{"compound": "Nb₂WVS₈", "space_group": "Pmm2", "method": "r²SCAN+D3(BJ)-ATM", "remark": "doubtful; another spin order may be lower", "net moment per formula unit [μB]": 2.30}
{"compound": "Tb2CdS4", "space_group": "Pnma", "method": "r²SCAN", "remark": "4f moments left out", "total magnetic moment [μB/formula unit]": 0.00}
{"compound": "LiBeSb", "space_group": "Pnma", "method": "r²SCAN+rVV10", "net moment [μB/formula unit]": 0.00}
{"compound": "Na₂VGeO₅", "space_group": "P4/nmm", "method": "r²SCAN", "remark": "other calculations of this phase find no net moment", "total magnetic moment [μB per formula unit]": 1.00}
{"compound": "Cd₂MnVO₆", "space_group": "Cmcm", "method": "r²SCAN", "net moment [μB per formula unit]": 0.00}
{"compound": "Ga₃O₄", "space_group": "C2/m", "method": "r²SCAN", "total spin moment [μB/formula unit]": 0.00}
{"compound": "LiBe₄P₃", "space_group": "I-4m2", "method": "r²SCAN", "net moment per formula unit [μB]": 0.00}
{"compound": "AlAs", "method": "r²SCAN+rVV10", "net moment [μB per formula unit]": 0.00}
{"compound": "CrFeCoSi", "space_group": "F-43m", "method": "OFR2", "remark": "doubtful", "net magnetic moment [μB per formula unit]": 2.97}
{"compound": "Y₅MnGa₃", "space_group": "P6₃/mcm", "method": "r²SCAN", "magnetic moment per formula unit [μB]": 0.00}
{"compound": "GeSiP₂", "space_group": "R3m", "method": "r²SCAN", "total magnetic moment [μB per formula unit]": 0.00}
{"compound": "K4Hg2PoSe", "space_group": "Amm2", "method": "r²SCAN+rVV10", "magnetic moment per formula unit [μB]": 0.00}
{"compound": "LaAlSi", "space_group": "I-4m2", "method": "r²SCAN", "net moment per formula unit [μB]": 0.00}
{"compound": "V3MnFeGe3", "space_group": "P-31m", "method": "PBE", "total magnetic moment [μB/formula unit]": 0.00}
{"compound": "Ba₄InN₂", "space_group": "C2/m", "method": "r²SCAN+rVV10", "total magnetic moment [μB per formula unit]": 0.00}
{"compound": "Li₂GdIn", "space_group": "Fm-3m", "method": "PBEsol", "remark": "another spin order may be lower", "net moment per formula unit [μB]": 7.09}
{"compound": "HfGe₂", "space_group": "C2/m", "method": "r²SCAN", "magnetic moment [μB/formula unit]": 0.00}
{"compound": "HfGe", "space_group": "Fm-3m", "method": "r²SCAN+rVV10", "net magnetic moment [μB per formula unit]": 0.00}
{"compound": "Sr(HS2)(SH)", "space_group": "P21", "method": "r²SCAN+rVV10", "total magnetic moment per formula unit [μB]": 0.00}
{"compound": "Hf₃FeRu₄", "space_group": "P4/mmm", "method": "r²SCAN", "total spin moment [μB/formula unit]": 4.53}
{"compound": "EuCoGa4", "space_group": "Cmcm", "method": "PBE+U", "remark": "another spin order may be lower", "total spin moment [μB/formula unit]": 7.1}
{"compound": "Sr₃NiO₄", "space_group": "R-3c", "method": "r²SCAN", "remark": "other calculations of this phase find no net moment", "net magnetic moment per formula unit [μB]": 2.0}
{"compound": "VOSe", "space_group": "Pmn2₁", "method": "RPBE", "remark": "another spin order may be lower", "magnetic moment per formula unit [μB]": 1.23}
{"compound": "ScNbRu₂", "space_group": "Fm-3m", "method": "r²SCAN", "magnetic moment [μB per formula unit]": 0.00}
{"compound": "Pb₈Ti₈O₂₃", "space_group": "Pm", "method": "r²SCAN", "net moment [μB/formula unit]": 0.00}
{"compound": "Pd7Se2", "space_group": "P21/c", "method": "r²SCAN", "net magnetic moment [μB per formula unit]": 0.00}
{"compound": "Ni5AlTe2", "space_group": "I4/mmm", "method": "r²SCAN+rVV10", "remark": "the magnetic order is undecided", "total spin moment [μB per formula unit]": 0.00}
{"compound": "Cs₂RuClBr₅", "space_group": "I4mm", "method": "PBEsol", "remark": "other calculations of this phase find no net moment", "total magnetic moment [μB per formula unit]": 2.00}
{"compound": "Cu2SnO4", "space_group": "Fd-3m", "method": "PBE", "remark": "another spin order may be lower", "total spin moment [μB per formula unit]": 2.01}
{"compound": "CdAuF₇", "space_group": "P-1", "method": "r²SCAN", "net magnetic moment [μB per formula unit]": 0.00}
{"compound": "K₄ScPu₃O₈", "space_group": "R-3m", "method": "r²SCAN", "magnetic moment [μB/formula unit]": 15.00}
{"compound": "Fe₃Pt₂Ni₃", "space_group": "P-4m2", "method": "r²SCAN", "remark": "another spin order may be lower", "total spin moment per formula unit [μB]": 12.42}